First-principles data

DFT (PBEsol) gives NbMoCN [P3m1] an elastic constant C13 of 161.7 GPa, an elastic constant C33 of 817.5 GPa, an elastic constant C44 of 243.6 GPa, a Drude plasma energy ħω_p averaged over directions of 2.562 eV, an in-plane Drude plasma frequency of 2.748 eV and a Drude plasma energy ħω_p along the c axis of 2.145 eV.
PET-OMat-S (machine-learned potential) predicts that NaZnP [F-43m] has a frequency of the lowest Γ-point optical mode (negative values denote imaginary frequencies) of 161.3 cm-1.
DFT (PBE) predicts that CsZnAlTe3 [C2221, No. 20] has a calculated VBM–CBM gap of 1.9 eV.
r²SCAN+rVV10 predicts that ScH2I [Cmc21, No. 36] has a net spin moment of 0.0 Bohr magnetons per atom.